Simulation summary

Crystal  Symmetry  System  Method  Remark  Result
HfRuI6  P-31m  -  HSE06+D3  -  lowest optical phonon frequency at Γ (imaginary shown as negative) -32.81 cm⁻¹
ScPtIn<sub>5</sub>  P4/mmm, no. 123  -  DFT (r2SCAN)  -  intensity reflection coefficient at 450 nm 56 %; intensity reflection coefficient at 550 nm 63 %; intensity reflection coefficient at 633 nm 63 %; intensity reflection coefficient at 650 nm 63 %
B1 rubidium fluoride  -  -  r²SCAN shifted to the HSE06 gap  -  threshold energy for direct absorption of 10 per micrometer 8.75 eV; linear absorption coefficient (direct transitions, 589 nm) 0.00 per μm; theoretical maximum power conversion efficiency of a 0.5 μm thick solar cell from direct absorption 0.0 %
CaFe<sub>3</sub>Ge<sub>2</sub>  P6<sub>3</sub>/mmc, no. 194  -  DFT (r2SCAN)  -  optical dielectric constant (real part, 633 nm) -3.2; imaginary part of the relative permittivity at 633 nm 15
CuAu(101) on TaN-terminated Ta<sub>2</sub>N(11−21) (ε-Fe2N type)  -  -  r²SCAN+rVV10  -  work of separation 3.13 J m-2; work of adhesion (capped at twice the metal surface energy) 2.81 J m-2; equilibrium wetting angle θ<sub>eq</sub> 0 degrees; separation between the metal and substrate slabs 2.28 Å
MgScPtAu  F-43m, no. 216  at the lattice parameters of MgScPtCu  PET-MAD-S 1.6 (machine-learned potential)  without LO-TO splitting  highest optical phonon frequency at Γ 294 cm⁻¹
ZnTeO3  Pbca  -  DFT (r2SCAN)  -  elastic stiffness C44 14.6 GPa; elastic stiffness C55 24.1 GPa; elastic stiffness C66 55.8 GPa
Ba<sub>3</sub>ZrIr<sub>2</sub>O<sub>9</sub>  P6<sub>3</sub>/mmc, no. 194  -  hybrid DFT (HSE06)  -  calculated minimum direct band gap 1.43 eV; calculated band-gap energy (incl. SOC) 1.18 eV; calculated lowest direct bandgap including spin-orbit interaction 1.50 eV
Ag3NpI8  R-3m  -  r²SCAN+rVV10  -  I 5p-band center vs. E<sub>F</sub> (occupied states) -2.15 eV
AgAuAl<sub>2</sub>O<sub>4</sub>  P-6m2, no. 187  -  r²SCAN with spin–orbit coupling  The undoped crystal's own electrons and holes change the coefficient by 10 μV/K or more up to 10¹⁸ per cm³ at 600 K and up to 10¹⁹ at 900 K, and the second set's often at heavier doping and lower temperature too. Those values hang on the gap, and on giving electrons and holes the same relaxation time. r2SCAN usually makes a gap too narrow. HSE06 gives these bands a gap of 1.36 eV  intrinsic Seebeck coefficient at 600 K with DOS scattering -484 μV/K; intrinsic Seebeck coefficient at 900 K with DOS scattering -327 μV/K
InAl<sub>5</sub>P<sub>4</sub>Sb<sub>2</sub>  P1, no. 1  point defect Si<sub>P</sub> (site 2 of 4), site fraction 1/12  PET-MAD-S 1.6 (machine-learned potential)  -  substitution energy 1.72 eV
ordered Mg<sub>0.2</sub>Cd<sub>0.4</sub>Zn<sub>0.4</sub>S  Imm2, no. 44  biaxially strained by +1% in the (001) plane  DFT (PBEsol)  -  lowest optical phonon frequency at Γ (imaginary shown as negative) 44.23 cm⁻¹